Compound	Space group	Case	Method	Remark	Result
Ba1 La2 Se4	I4̄2d	-	r2SCAN+rVV10	-	calculated energy gap 2.16 eV
S5 Se1 W2 Zr1	Cm	(001)-plane biaxial strain: +0.75%	rVV10	without LO-TO splitting	top zone-centre optical mode 402 1/cm